DFT results

Crystal & Symmetry & Theory & Remark & Magnetic moment [μB/formula unit] \\
\hline
CaNi2RhO6 & C2, #5 & r2SCAN & the magnetic order is undecided & 0.00 \\
Ba2ThP2 & P-3m1, #164 & r²SCAN+rVV10 & - & 0.3 \\